DFT results

With PBEsol, we obtain for BaCaW2O8 in I-4 a unit cell volume of 353.1 Å³, a number of formula units Z of 2 and a volume per atom of 14.71 Å³.
With PET-OMat-S (machine-learned potential), we obtain for TiCoCu2Al2 in Amm2 a unit cell volume of 158.7 Å³ and a number of atoms in the cell of 12.
With r2SCAN+rVV10, we obtain for RbKGe2H6 in Pm a unit cell volume of 171.9 Å³ and a number of formula units Z of 1.
Calculations on Ti5TaN6 in C2/m with r2SCAN yield a unit cell volume of 232.6 Å³ and a number of formula units Z of 2.
Calculations on Ta2NbWC3 in R3m with PET-OMat-S (machine-learned potential) yield a unit cell volume (hexagonal axes) of 256.2 Å³, a number of formula units Z of 3 and a volume per atom of 12.20 Å³.
Calculations on Pd2Cu in P-3m1 with revTPSS yield a unit cell volume of 40.77 Å³ and a number of atoms in the cell of 3.
With PBE, we obtain for BaSc2ZrO6 in R32 a unit cell volume (hexagonal axes, Z = 3) of 406.7 Å³.
Calculations on BiSnF5 in Cm with r2SCAN yield a unit cell volume (Z = 2) of 217.6 Å³.
With BEEF-vdW, we obtain for GeScSbSe in P3m1 a unit cell volume of 132.8 Å³ and a number of atoms in the cell of 4.
Calculations on LaZn in Pm-3m with PBEsol yield a unit cell volume of 50.18 Å³ and a number of atoms in the cell of 2.
With r2SCAN+rVV10, we obtain for LBO (LiB3O5) in Pna21 a unit cell volume (36 atoms) of 315.4 Å³.
With PBEsol, we obtain for Pd2NiGe2Si in P-4m2 a unit cell volume (Z = 1) of 86.72 Å³.
Calculations on CaZr2Ag2 in I4/mmm with HISS yield a unit cell volume (Z = 2) of 246.7 Å³.
Calculations on TlCuHfSe3 in Cmcm with HSE06 yield a unit cell volume (Z = 4) of 580.1 Å³.
With HSE06, we obtain for LaHf2Ni in P4/mmm a unit cell volume of 86.84 Å³ and a number of atoms in the cell of 4.
Calculations on Zr6BePb2 in P-62m with PBE yield a unit cell volume (Z = 1) of 200.0 Å³.
With PBE+D3(BJ), we obtain for P in Cmce a unit cell volume (8 atoms) of 141.1 Å³.
With r2SCAN, we obtain for PdPb2 in I4/mcm a unit cell volume (Z = 4) of 284.4 Å³ and a volume per atom of 23.70 Å³.
With r2SCAN+U, we obtain for Li4CoFe3O8 in P1 a unit cell volume of 175.7 Å³ and a number of formula units Z of 1.
With PBEsol, we obtain for Ge2HfN4 in Pm a unit cell volume (Z = 2) of 191.5 Å³.
Calculations on Y2ScInN in P4/mmm with PET-OMat-S (machine-learned potential) yield a unit cell volume (5 atoms) of 104.6 Å³ and a volume per atom of 20.93 Å³.
With r2SCAN, we obtain for InB3N4 in Cm a unit cell volume (Z = 2) of 138.6 Å³ and a volume per atom of 8.665 Å³.
With r2SCAN, we obtain for Ta2MoCu6Al3 in Cmmm a unit cell volume (24 atoms) of 324.3 Å³.
With PET-OMat-S (machine-learned potential), we obtain for Y3Au2Cd3 in P-62m a unit cell volume (Z = 1) of 195.7 Å³.